With LDA, we obtain for Li$_{2}$TaNbO$_{6}$ (R$\bar{3}$, #148) a unit cell volume (hexagonal axes) of 308.6 Å³ and a number of formula units Z of 3.

With SevenNet-l3i5 (machine-learned potential), we obtain for GaAlS$_{3}$ (R$\bar{3}$, #148) a conventional cell volume (hexagonal axes, 30 atoms) of 543.1 Å³ and a volume per atom of 18.10 Å³.

Calculations on SrMn$_{4}$O$_{8}$ (R$\bar{3}$m, #166) with PBEsol yield a unit cell volume (hexagonal axes) of 485.6 Å³ and a number of formula units Z of 3.

Calculations on half-Heusler MgNiBi (F-43m) with LDA yield a cell volume V of 228.4 Å³, a number of atoms in the cell of 12 and a volume per atom of 19.04 Å³.

With r2SCAN, we obtain for Zn$_{2}$TiMoN$_{4}$ (R$\bar{3}$m, #166) a unit cell volume (hexagonal axes) of 505.0 Å³ and a number of formula units Z of 6.

Calculations on TaBiV$_{2}$O$_{10}$ (Pm, #6) with PBE yield a cell volume (Z = 1) of 196.6 Å³.

Calculations on (CNCl)(CCl$_{4}$) (P2$_{1}$/m, #11) with r2SCAN+D4 yield a volume of the unit cell of 379.7 Å³, a number of formula units Z of 2 and a volume per atom of 23.73 Å³.

With r2SCAN+rVV10, we obtain for Cs2Li2CeS4 (C2/m) a volume of the unit cell of 469.4 Å³, a number of atoms in the cell of 18 and a volume per atom of 26.08 Å³.

With PET-OMat-S (machine-learned potential), we obtain for Zr$_{2}$Te (P6$_{3}$/mmc, #194) a cell volume V of 146.8 Å³ and a number of atoms in the cell of 6.

With vdW-DF2, we obtain for BiSeCl (P21/m) a cell volume of 198.2 Å³, a number of atoms in the cell of 6 and a volume per atom of 33.03 Å³.

Calculations on HgS (C2) with r2SCAN+D3(BJ) yield a cell volume of 288.9 Å³ and a number of formula units Z of 6.

With SevenNet-0 (machine-learned potential), we obtain for In$_{2}$B$_{3}$As$_{2}$Sb$_{3}$ (R3m, #160) a cell volume V (hexagonal axes, Z = 3) of 646.4 Å³ and a volume per atom of 21.55 Å³.